{"formula": "amorphous TiO2", "case": "Cr on Ti's site", "xc": "HSE06", "remark": "this method failed its lab check; a learned potential made the glass", "standard deviation of the (+1/0) trap level above EV among sites [eV]": 0.17, "standard deviation of the (0/-1) trap level above EV among sites [eV]": 0.25, "standard deviation of the (+1/-1) trap level above EV among sites [eV]": 0.11}
{"formula": "B2 ScPd", "xc": "r²SCAN", "current spin polarization P (majority minus minority) [%]": 0.00, "ħω_p (minimum over directions) [eV]": 6.82, "largest principal plasma frequency [eV]": 6.82, "resistivity–mean free path product [10⁻¹⁶ Ω m²]": 7.8, "resistivity–mean free path product along the most favorable axis [10⁻¹⁶ Ω m²]": 7.8, "resistivity × electron MFP, worst axis [10⁻¹⁶ Ω m²]": 7.8}
{"formula": "In2Se3", "sg": "Cc", "xc": "r2SCAN and r2SCAN+rVV10", "remark": "signs depend on the cell's orientation", "ionic contribution to the clamped EO tensor element r33 [pm/V]": -4.56, "ionic contribution to the clamped EO tensor element r23 [pm/V]": 2.79, "ionic contribution to the clamped EO tensor element r21 [pm/V]": -1.14, "ionic contribution to the clamped EO tensor element r62 [pm/V]": -1.00, "ionic contribution to the clamped EO tensor element r42 [pm/V]": 1.17, "ionic contribution to the clamped EO tensor element r13 [pm/V]": 1.39}
{"formula": "Cs₄Au₂Te", "sg": "I4̄2d", "xc": "r²SCAN", "ΔE_hull [meV atom⁻¹]": 26, "cohesive energy per atom [eV per atom]": 2.41, "mass density [g cm⁻³]": 5.25, "SOC-corrected formation energy [eV per atom]": -0.677}
{"formula": "ScAu₅", "sg": "Cmmm", "xc": "r²SCAN", "Im ε_inter at ħω = 3 eV": 19, "Im ε_inter at ħω = 5 eV": 7.2}
{"formula": "RhAgZn₂", "sg": "P4/mmm", "xc": "r²SCAN", "density of states at the Fermi level [per eV per atom]": 0.25}
{"formula": "ceria (CeO2)", "sg": "Fm-3m", "case": "Ta on Ce's site, in the growth that favours it most", "xc": "r2SCAN with HSE06 band edges", "remark": "further charges may be stable", "defect formation energy of the +1 charge state for EF at the valence band edge [eV]": -1.69}
{"formula": "monoclinic InGa₃N₄ (010) [wurtzite (11-20)]/orthorhombic Ag₂SO₄ (001) heterojunction", "xc": "r2SCAN+rVV10 with HSE06 band edges", "Ev(InGa₃N₄) - Ev(Ag₂SO₄) [eV]": 0.997, "Ec(InGa₃N₄) - Ec(Ag₂SO₄) [eV]": 0.0220}
{"formula": "RhPt₃", "sg": "I4/mmm", "xc": "r²SCAN", "unscreened free-electron (Drude) plasma energy [eV]": 7.53, "smallest principal value of unscreened ħω_p [eV]": 7.11, "plasmonic FOM (−Re ε/Im ε) at 633 nm": 0.90, "solar absorptivity of the opaque material [%]": 20, "daylight transmission at 10 nm thickness [%]": 14, "spectral width of the indefinite-permittivity range [eV]": 0.00}
{"formula": "Ca₅Ir₃O₁₂", "sg": "P6̄2m", "case": "at a temperature of 300 K", "xc": "r²SCAN", "frequency at 50% cumulative lattice thermal conductivity for 100 nm grains [cm^-1]": 118, "frequency at 90% cumulative lattice thermal conductivity for 100 nm grains [cm^-1]": 233}
{"formula": "scandium niobate (ScNbO₄)", "sg": "Cmmm", "xc": "r²SCAN", "average volume per atom [Å³/atom]": 11.9}
{"formula": "AgHg2AlTe4", "sg": "I-42m", "case": "Mg on Al's site", "xc": "HSE06", "acceptor ionization energy (0/-1) [eV]": 0.02, "trap depth Ec − Et (0/-1) [eV]": 0.95}
{"formula": "GaAl₂NAs₂", "sg": "Cm", "xc": "BEEF-vdW", "density of states within about 0.4 eV of the Fermi energy [states/eV per atom]": 0.098}
{"formula": "C₆H₈MnO₄S₂", "sg": "P2₁2₁2", "xc": "r2SCAN+rVV10", "closest H–C contact distance [Å]": 1.09, "closest C–O contact distance [Å]": 1.25, "closest C–S contact distance [Å]": 1.80, "closest Mn–O contact distance [Å]": 2.10}
{"formula": "Ti₁₃Rh₈Al₉", "sg": "R3m", "xc": "r²SCAN", "shear modulus of elasticity [GPa]": 92.9, "E [GPa]": 233, "Poisson's ratio (μ)": 0.26, "mass density [g cm⁻³]": 6.07, "bulk modulus [GPa]": 159, "universal anisotropy index A^U": 0.01}
{"formula": "VNi₆Sn", "sg": "P4/mmm", "xc": "r²SCAN", "shear modulus of elasticity [GPa]": 93.0, "E [GPa]": 243, "Poisson's ratio (μ)": 0.31, "mass density [g cm⁻³]": 9.25, "bulk modulus [GPa]": 208, "universal anisotropy index A^U": 0.46}
{"formula": "Pt₁₂CoNi₂", "sg": "I4/m", "xc": "PBEsol", "unit cell dimension a [Å]": 6.079, "lattice constant c [Å]": 11.55, "mass density [g cm⁻³]": 19.59, "average nearest-neighbour interatomic distance [Å]": 2.686}
{"formula": "Ra₂LuPuO₆", "sg": "Fm3̄m", "xc": "r2SCAN+U", "average volume per atom [Å³/atom]": 16.5}
{"formula": "La₄AuSn", "sg": "P2₁/m", "xc": "r²SCAN", "average volume per atom [Å³/atom]": 31.4}
{"formula": "Ba₂Ga₇Ge", "sg": "P4̄m2", "xc": "r²SCAN", "⟨ε2^inter⟩ (800–2500 nm)": 29}
{"formula": "ZrNbPd₁₂Sb₂", "sg": "I4/mmm", "case": "+1.6% strain along the [100] axis, no transverse cell relaxation", "xc": "r²SCAN", "average nearest-neighbour interatomic distance [Å]": 2.789, "smallest first-neighbour distance of zirconium [Å]": 2.808, "longest Zr bond length in the first coordination shell [Å]": 2.872}
{"formula": "4H-SiC", "sg": "P63mc", "case": "P on Si's site next to S on C's site", "xc": "HSE06", "total magnetization for charge state q = +3 [Bohr magnetons]": 0, "total magnetization for charge state q = +2 [Bohr magnetons]": 1, "total magnetization for charge state q = +1 [Bohr magnetons]": 0}
{"formula": "Ba6BiAs2P", "sg": "P21/c", "xc": "r2SCAN+rVV10", "abs(CQ) for As [MHz]": 37.0, "highest nuclear quadrupole resonance frequency of arsenic [MHz]": 20.2, "electric field gradient Vzz at P [×10²¹ V/m²]": 2.32, "ηQ(P)": 1}
{"formula": "Ni₅Pt", "sg": "P4/mmm", "xc": "r²SCAN", "Im ε_inter at ħω = 3 eV": 10, "Im ε_inter at ħω = 5 eV": 5.0}